Computed values

SrLa2Ni in R3m by r²SCAN → energy above hull 72 meV/atom, cohesive energy 3.66 eV/atom, states at Fermi level 0.96 per eV per atom, unenhanced Sommerfeld coefficient 9.08 mJ/(mol K²), density 4.64 g/cm³
InAg₃Ca₄ in Pmm2 by r²SCAN → energy above hull 28 meV/atom, cohesive energy 2.77 eV/atom, states at Fermi level 0.66 per eV per atom, unenhanced Sommerfeld coefficient 12.48 mJ/(mol K²), density 4.49 g/cm³